First-principles data

According to r2SCAN, ZrOsSi (Pnma) has a magnetic moment per formula unit of 0.00 μB.